r²SCAN with spin–orbit coupling predicts that Y$_{2}$FePdC in P4/mmm has an orbital moment μ$_{L}$ of Pd for spins parallel to the c axis of 0.009 μ_B and a μ$_{orb}$ of Pd (spins ∥ a) of 0.007 μ_B. r²SCAN with spin–orbit coupling predicts that AgMnTe3 in R-3 has an orbital moment μ$_{L}$ of Mn for spins parallel to the c axis of 0.058 μ_B, a μ$_{orb}$ of Ag (spins ∥ a) of 0.005 μ_B and a μ$_{orb}$ of Mn (spins ∥ a) of 0.053 μ_B.